DFT results

r2SCAN shifted to the HSE06 gap with spin–orbit coupling run on BiSc3(BO3)4 (space group #155) finished: absorption threshold for vertical transitions at α = 1 μm⁻¹ = 4.23 eV, calculated E_onset − Eg = 0.04 eV, absorption threshold for vertical transitions at α = 10 μm⁻¹ = 4.38 eV, 589 nm absorption coefficient due to k-conserving transitions = 0.00 per μm, η_max of an ideal 0.5 μm thick solar cell (direct transitions only) = 0.0 %
r2SCAN+U+rVV10 shifted to the HSE06 gap run on RbZnVCl6 (space group #5) finished: absorption threshold for vertical transitions at α = 1 μm⁻¹ = 3.13 eV, calculated E_onset − Eg = 0.10 eV, 589 nm absorption coefficient due to k-conserving transitions = 0.00 per μm, η_max of an ideal 0.5 μm thick solar cell (direct transitions only) = 1.0 %
r2SCAN shifted to the HSE06 gap run on Lu2S3 (space group R-3c) finished: absorption threshold for vertical transitions at α = 1 μm⁻¹ = 3.86 eV, calculated E_onset − Eg = 0.37 eV, absorption threshold for vertical transitions at α = 10 μm⁻¹ = 3.98 eV, 589 nm absorption coefficient due to k-conserving transitions = 0.00 per μm, η_max of an ideal 0.5 μm thick solar cell (direct transitions only) = 0.1 %
r2SCAN shifted to the HSE06 gap run on Sr2ScPuO6 (space group P21/c) finished: absorption threshold for vertical transitions at α = 1 μm⁻¹ = 2.94 eV, calculated E_onset − Eg = 0.09 eV, absorption threshold for vertical transitions at α = 10 μm⁻¹ = 4.86 eV, 589 nm absorption coefficient due to k-conserving transitions = 0.00 per μm, η_max of an ideal 0.5 μm thick solar cell (direct transitions only) = 3.2 %
r2SCAN+rVV10 shifted to the HSE06 gap run on C9H13N5O6 (space group #2) finished: absorption threshold for vertical transitions at α = 1 μm⁻¹ = 3.20 eV, calculated E_onset − Eg = 0.16 eV, absorption threshold for vertical transitions at α = 10 μm⁻¹ = 3.21 eV, 589 nm absorption coefficient due to k-conserving transitions = 0.00 per μm, η_max of an ideal 0.5 μm thick solar cell (direct transitions only) = 2.6 %
r2SCAN+U shifted to the HSE06 gap run on Mn2Nb2O7 (space group C2/m) finished: absorption threshold for vertical transitions at α = 1 μm⁻¹ = 3.71 eV, calculated E_onset − Eg = 0.15 eV, absorption threshold for vertical transitions at α = 10 μm⁻¹ = 3.75 eV, 589 nm absorption coefficient due to k-conserving transitions = 0.00 per μm, η_max of an ideal 0.5 μm thick solar cell (direct transitions only) = 0.5 %
r2SCAN shifted to the HSE06 gap run on γ-K5YbMo4O16 finished: absorption threshold for vertical transitions at α = 1 μm⁻¹ = 4.97 eV, calculated E_onset − Eg = 0.30 eV, absorption threshold for vertical transitions at α = 10 μm⁻¹ = 8.34 eV, 589 nm absorption coefficient due to k-conserving transitions = 0.00 per μm, η_max of an ideal 0.5 μm thick solar cell (direct transitions only) = 0.0 %
r2SCAN+rVV10 shifted to the HSE06 gap run on C19H15O2P (space group #2) finished: absorption threshold for vertical transitions at α = 1 μm⁻¹ = 3.36 eV, calculated E_onset − Eg = 0.03 eV, absorption threshold for vertical transitions at α = 10 μm⁻¹ = 3.61 eV, 589 nm absorption coefficient due to k-conserving transitions = 0.00 per μm, η_max of an ideal 0.5 μm thick solar cell (direct transitions only) = 1.8 %
r2SCAN shifted to the HSE06 gap run on Ba2CaB6O12 (space group #148) finished: absorption threshold for vertical transitions at α = 1 μm⁻¹ = 7.32 eV, calculated E_onset − Eg = 0.50 eV, absorption threshold for vertical transitions at α = 10 μm⁻¹ = 8.27 eV, 589 nm absorption coefficient due to k-conserving transitions = 0.00 per μm, η_max of an ideal 0.5 μm thick solar cell (direct transitions only) = 0.0 %
r2SCAN+rVV10 shifted to the HSE06 gap run on POF (space group #4) finished: absorption threshold for vertical transitions at α = 1 μm⁻¹ = 5.22 eV, calculated E_onset − Eg = 0.02 eV, absorption threshold for vertical transitions at α = 10 μm⁻¹ = 5.25 eV, 589 nm absorption coefficient due to k-conserving transitions = 0.00 per μm, η_max of an ideal 0.5 μm thick solar cell (direct transitions only) = 0.0 %
r2SCAN+U shifted to the HSE06 gap run on LiAgNiF4 (space group Imma) finished: absorption threshold for vertical transitions at α = 1 μm⁻¹ = 4.82 eV, calculated E_onset − Eg = 0.74 eV, absorption threshold for vertical transitions at α = 10 μm⁻¹ = 5.83 eV, 589 nm absorption coefficient due to k-conserving transitions = 0.00 per μm, η_max of an ideal 0.5 μm thick solar cell (direct transitions only) = 0.0 %
r2SCAN shifted to the HSE06 gap with spin–orbit coupling run on Pb5(PO4)3Cl (space group P63/m) finished: absorption threshold for vertical transitions at α = 1 μm⁻¹ = 4.63 eV, calculated E_onset − Eg = 0.46 eV, absorption threshold for vertical transitions at α = 10 μm⁻¹ = 4.92 eV, 589 nm absorption coefficient due to k-conserving transitions = 0.00 per μm, η_max of an ideal 0.5 μm thick solar cell (direct transitions only) = 0.0 %
r2SCAN+rVV10 shifted to the HSE06 gap run on C9H11Cl3N2O5 (space group #2) finished: absorption threshold for vertical transitions at α = 1 μm⁻¹ = 3.91 eV, calculated E_onset − Eg = 0.07 eV, absorption threshold for vertical transitions at α = 10 μm⁻¹ = 4.00 eV, 589 nm absorption coefficient due to k-conserving transitions = 0.00 per μm, η_max of an ideal 0.5 μm thick solar cell (direct transitions only) = 0.1 %
r2SCAN shifted to the HSE06 gap run on SrCdTi2O6 (space group #15) finished: absorption threshold for vertical transitions at α = 1 μm⁻¹ = 5.03 eV, calculated E_onset − Eg = 0.26 eV, absorption threshold for vertical transitions at α = 10 μm⁻¹ = 5.28 eV, 589 nm absorption coefficient due to k-conserving transitions = 0.00 per μm, η_max of an ideal 0.5 μm thick solar cell (direct transitions only) = 0.0 %
r2SCAN shifted to the HSE06 gap run on Tl3Al2(PO4)3 (space group Pnma) finished: absorption threshold for vertical transitions at α = 1 μm⁻¹ = 4.92 eV, calculated E_onset − Eg = 0.25 eV, absorption threshold for vertical transitions at α = 10 μm⁻¹ = 5.40 eV, 589 nm absorption coefficient due to k-conserving transitions = 0.00 per μm, η_max of an ideal 0.5 μm thick solar cell (direct transitions only) = 0.0 %
r2SCAN shifted to the HSE06 gap run on TlGaF4 (space group #15) finished: absorption threshold for vertical transitions at α = 1 μm⁻¹ = 5.58 eV, calculated E_onset − Eg = 0.26 eV, absorption threshold for vertical transitions at α = 10 μm⁻¹ = 5.64 eV, 589 nm absorption coefficient due to k-conserving transitions = 0.00 per μm, η_max of an ideal 0.5 μm thick solar cell (direct transitions only) = 0.0 %
r2SCAN+rVV10 shifted to the HSE06 gap run on Sm(NH2SO3)3·H2O (space group #2) (remark: 4f levels left out) finished: absorption threshold for vertical transitions at α = 1 μm⁻¹ = 7.18 eV, calculated E_onset − Eg = 0.11 eV, absorption threshold for vertical transitions at α = 10 μm⁻¹ = 8.51 eV, 589 nm absorption coefficient due to k-conserving transitions = 0.00 per μm, η_max of an ideal 0.5 μm thick solar cell (direct transitions only) = 0.0 %
r2SCAN+U shifted to the HSE06 gap run on rhombohedral Fe2(SO4)3 finished: absorption threshold for vertical transitions at α = 1 μm⁻¹ = 3.74 eV, calculated E_onset − Eg = 0.01 eV, absorption threshold for vertical transitions at α = 10 μm⁻¹ = 3.84 eV, 589 nm absorption coefficient due to k-conserving transitions = 0.00 per μm, η_max of an ideal 0.5 μm thick solar cell (direct transitions only) = 0.4 %
r2SCAN shifted to the HSE06 gap run on okayamalite (Ca2SiB2O7) finished: absorption threshold for vertical transitions at α = 1 μm⁻¹ = 7.89 eV, calculated E_onset − Eg = 0.17 eV, absorption threshold for vertical transitions at α = 10 μm⁻¹ = 8.36 eV, 589 nm absorption coefficient due to k-conserving transitions = 0.00 per μm, η_max of an ideal 0.5 μm thick solar cell (direct transitions only) = 0.0 %
r2SCAN shifted to the HSE06 gap run on RbTlPbF6 (space group #149) finished: absorption threshold for vertical transitions at α = 1 μm⁻¹ = 4.67 eV, calculated E_onset − Eg = 0.02 eV, absorption threshold for vertical transitions at α = 10 μm⁻¹ = 4.67 eV, 589 nm absorption coefficient due to k-conserving transitions = 0.00 per μm, η_max of an ideal 0.5 μm thick solar cell (direct transitions only) = 0.0 %
r2SCAN+rVV10 shifted to the HSE06 gap run on C9H19O5P (space group P-1) finished: absorption threshold for vertical transitions at α = 1 μm⁻¹ = 6.97 eV, calculated E_onset − Eg = 0.47 eV, absorption threshold for vertical transitions at α = 10 μm⁻¹ = 8.37 eV, 589 nm absorption coefficient due to k-conserving transitions = 0.00 per μm, η_max of an ideal 0.5 μm thick solar cell (direct transitions only) = 0.0 %
r2SCAN+rVV10 shifted to the HSE06 gap run on C16H32N6NiO14 (space group #2) finished: absorption threshold for vertical transitions at α = 1 μm⁻¹ = 4.45 eV, calculated E_onset − Eg = 0.23 eV, absorption threshold for vertical transitions at α = 10 μm⁻¹ = 4.79 eV, 589 nm absorption coefficient due to k-conserving transitions = 0.00 per μm, η_max of an ideal 0.5 μm thick solar cell (direct transitions only) = 0.0 %
r2SCAN shifted to the HSE06 gap run on CdP2O6 (space group #19) finished: absorption threshold for vertical transitions at α = 1 μm⁻¹ = 6.33 eV, calculated E_onset − Eg = 0.54 eV, absorption threshold for vertical transitions at α = 10 μm⁻¹ = 7.45 eV, 589 nm absorption coefficient due to k-conserving transitions = 0.00 per μm, η_max of an ideal 0.5 μm thick solar cell (direct transitions only) = 0.0 %
r2SCAN+rVV10 shifted to the HSE06 gap run on C8H10CdCl2N4 (space group #7) finished: absorption threshold for vertical transitions at α = 1 μm⁻¹ = 4.93 eV, calculated E_onset − Eg = 0.00 eV, absorption threshold for vertical transitions at α = 10 μm⁻¹ = 4.98 eV, 589 nm absorption coefficient due to k-conserving transitions = 0.00 per μm, η_max of an ideal 0.5 μm thick solar cell (direct transitions only) = 0.0 %
r2SCAN shifted to the HSE06 gap run on Rb3Nb(O2)4 (space group #121) finished: absorption threshold for vertical transitions at α = 1 μm⁻¹ = 4.88 eV, calculated E_onset − Eg = 0.23 eV, absorption threshold for vertical transitions at α = 10 μm⁻¹ = 5.19 eV, 589 nm absorption coefficient due to k-conserving transitions = 0.00 per μm, η_max of an ideal 0.5 μm thick solar cell (direct transitions only) = 0.0 %
r2SCAN+rVV10 shifted to the HSE06 gap run on Cs2BaThS4 (space group #10) finished: absorption threshold for vertical transitions at α = 1 μm⁻¹ = 3.49 eV, calculated E_onset − Eg = 0.48 eV, absorption threshold for vertical transitions at α = 10 μm⁻¹ = 3.85 eV, 589 nm absorption coefficient due to k-conserving transitions = 0.00 per μm, η_max of an ideal 0.5 μm thick solar cell (direct transitions only) = 1.8 %
r2SCAN shifted to the HSE06 gap run on NaYb(CO3)F2 (space group #62) finished: absorption threshold for vertical transitions at α = 1 μm⁻¹ = 4.22 eV, calculated E_onset − Eg = 0.01 eV, absorption threshold for vertical transitions at α = 10 μm⁻¹ = 4.25 eV, 589 nm absorption coefficient due to k-conserving transitions = 0.00 per μm, η_max of an ideal 0.5 μm thick solar cell (direct transitions only) = 0.0 %
r2SCAN+U shifted to the HSE06 gap run on CdMnTeO6 (space group #163) finished: absorption threshold for vertical transitions at α = 1 μm⁻¹ = 3.88 eV, calculated E_onset − Eg = 0.07 eV, absorption threshold for vertical transitions at α = 10 μm⁻¹ = 4.10 eV, 589 nm absorption coefficient due to k-conserving transitions = 0.00 per μm, η_max of an ideal 0.5 μm thick solar cell (direct transitions only) = 0.1 %
r2SCAN+rVV10 shifted to the HSE06 gap run on NpCl2F (space group #8) finished: absorption threshold for vertical transitions at α = 1 μm⁻¹ = 3.62 eV, calculated E_onset − Eg = 0.07 eV, absorption threshold for vertical transitions at α = 10 μm⁻¹ = 5.87 eV, 589 nm absorption coefficient due to k-conserving transitions = 0.00 per μm, η_max of an ideal 0.5 μm thick solar cell (direct transitions only) = 0.8 %
r2SCAN+rVV10 shifted to the HSE06 gap run on C14H16O5 (space group P-1) finished: absorption threshold for vertical transitions at α = 1 μm⁻¹ = 4.45 eV, calculated E_onset − Eg = 0.01 eV, absorption threshold for vertical transitions at α = 10 μm⁻¹ = 5.06 eV, 589 nm absorption coefficient due to k-conserving transitions = 0.00 per μm, η_max of an ideal 0.5 μm thick solar cell (direct transitions only) = 0.0 %
r2SCAN+U shifted to the HSE06 gap run on BiCrO3 (space group #160) finished: absorption threshold for vertical transitions at α = 1 μm⁻¹ = 3.81 eV, calculated E_onset − Eg = 0.50 eV, absorption threshold for vertical transitions at α = 10 μm⁻¹ = 4.31 eV, 589 nm absorption coefficient due to k-conserving transitions = 0.00 per μm, η_max of an ideal 0.5 μm thick solar cell (direct transitions only) = 0.5 %
r2SCAN+rVV10 shifted to the HSE06 gap run on Cs2HF (space group #166) finished: absorption threshold for vertical transitions at α = 1 μm⁻¹ = 4.58 eV, calculated E_onset − Eg = 0.21 eV, absorption threshold for vertical transitions at α = 10 μm⁻¹ = 4.74 eV, 589 nm absorption coefficient due to k-conserving transitions = 0.00 per μm, η_max of an ideal 0.5 μm thick solar cell (direct transitions only) = 0.0 %